r2SCAN meta-GGA run on triclinic Ni₈Rh₆Pt (P1̄, triclinic) finished: magnetization M = 0.86 μB per atom
r2SCAN meta-GGA run on cubic Ce₃Pd₂₀Ge₆ (Fm3̄m, cubic) finished: magnetization M = 0.00 μB per atom
r2SCAN meta-GGA run on ZnAlPS (Pmc21) finished: magnetization M = 0.00 μB per atom
r2SCAN meta-GGA run on tetragonal ScMo₂ (P4/nmm, tetragonal) finished: magnetization M = 0.00 μB per atom
r2SCAN meta-GGA run on orthorhombic Mn₃FeRh₄ (Pmmm, orthorhombic) finished: magnetization M = 0.00 μB per atom
r²SCAN+U run on colquiriite-type LiCaCrF₆ finished: magnetization M = 0.33 μB per atom
r2SCAN meta-GGA run on triclinic Co₂Ni₁₃ (P1̄, triclinic) finished: magnetization M = 0.87 μB per atom
HSE06+D3 run on orthorhombic HgCdTe₂ (Pnma, orthorhombic) finished: magnetization M = 0.00 μB per atom